DFT results

Calculations on Gd(C2O4)Cl·3H2O (P21/c, no. 14) with r2SCAN+rVV10 yield an energy above hull of 17 meV/atom, a cohesive energy of 4.80 eV/atom and a density of 3.15 g/cm³.

With DFT (LDA), we obtain for ordered Hf0.5Zr0.5SiC2 (P3m1, no. 156) (remark: doubtful) a mean electron mass of 0.66 electron masses.

With DFT-r2SCAN, we obtain for the gadolinium nickel arsenide Gd2NiAs2 (P63/mmc, no. 194) a volume of 21.2 Å³ per atom.

With r2SCAN+SOC, we obtain for free holes in lanthanum yttrium chromium nitride LaYCrN4 (P21/m, no. 11) a Seebeck coefficient at 300 K (doping 1e+18 per cm³) of 612 μV/K, a Seebeck coefficient at 300 K (doping 1e+19 per cm³) of 414 μV/K, a Seebeck coefficient at 300 K (doping 1e+20 per cm³) of 221 μV/K and a Seebeck coefficient at 300 K (doping 1e+21 per cm³) of 67 μV/K.

With r2SCAN+SOC, we obtain for electrons in Tl4GeS4 (Cc) a Seebeck coefficient at 900 K (doping 1e+18 per cm³) of -712 μV/K, a Seebeck coefficient at 900 K (doping 1e+19 per cm³) of -514 μV/K, a Seebeck coefficient at 900 K (doping 1e+20 per cm³) of -318 μV/K and a Seebeck coefficient at 900 K (doping 1e+21 per cm³) of -130 μV/K.

With r2SCAN+SOC, we obtain for negative charge carriers (e⁻) in CaAlO(BO3) (Ccc2, no. 37) a Seebeck coefficient at 300 K (doping 1e+18 per cm³) of -412 μV/K, a Seebeck coefficient at 300 K (doping 1e+19 per cm³) of -221 μV/K and a Seebeck coefficient at 300 K (doping 1e+20 per cm³) of -72 μV/K.

With r2SCAN+rVV10 shifted to the HSE06 gap, we obtain for the strontium cerium thorium phosphide Sr4CeTh3P8 (R-3m, no. 166) a refractive index at long wavelengths of 3.43, an electronic permittivity of 11.8, a refractive index at 589 nm of 3.19, a birefringence at long wavelengths of 0.326, a birefringence at 589 nm of 0.166 and an onset of direct absorption at 1 per μm of 1.12 eV.

With r2SCAN+SOC, we obtain for the titanium ruthenium silicide TiRuSi (Pnma, no. 62) (remark: The undoped crystal's own electrons and holes change the coefficient by 10 μV/K or more up to 10²¹ per cm³ at 300 K, up to 10²¹ at 600 K and up to 10²¹ at 900 K, and the second set's often at heavier doping and lower temperature too. Those values, of which some even have their sign reversed, hang on the overlap, and on giving electrons and holes the same relaxation time. HSE06 gives these bands no gap) a undoped conductivity over relaxation time (a, 300 K) of 24 ×10¹⁸ per Ω m s, a undoped conductivity over relaxation time (a, 600 K) of 30 ×10¹⁸ per Ω m s, a undoped conductivity over relaxation time (a, 900 K) of 39 ×10¹⁸ per Ω m s, a undoped conductivity over relaxation time (b, 300 K) of 42 ×10¹⁸ per Ω m s, a undoped conductivity over relaxation time (b, 600 K) of 46 ×10¹⁸ per Ω m s and a undoped conductivity over relaxation time (b, 900 K) of 54 ×10¹⁸ per Ω m s.

With DFT-r2SCAN, we obtain for HoNiBi (F-43m) (at 300 K) a lattice thermal conductivity of 11 W/(m K), an isotopically pure lattice thermal conductivity of 11 W/(m K), a lattice thermal conductivity in 100 nm grains of 7.3 W/(m K), a lattice thermal diffusivity of 6.2 mm²/s, an isochoric heat capacity of 1.83 MJ/(m³ K) and a heat capacity weighted anharmonic linewidth percent of frequency of 0.74.

With DFT-r2SCAN, we obtain for Zn3NF3 (Pm-3m) a density of 5.81 g/cm³, an energy above competing phases of 50 meV/atom and a cohesive energy of 3.35 eV/atom.

With rev-vdW-DF2, we obtain for Ge6SnSe8 (R-3, no. 148) (sheared by +2.4% between the [1-100] and [0001] axes) a theoretical smallest direct gap of 0.295 eV.

With DFT-r2SCAN, we obtain for ordered Ba0.5Ca0.5F (R-3m, no. 166) a rms displacement along one axis at 298 K (Ba) of 0.109 Å, a rms displacement along one axis at 298 K (Ca) of 0.128 Å and a rms displacement along one axis at 298 K (F) of 0.122 Å.